Calculated properties

At the r²SCAN level, LiCuAl2Ge4N8 [P1] shows a shear modulus G of 105 GPa and a Young's modulus of 263 GPa.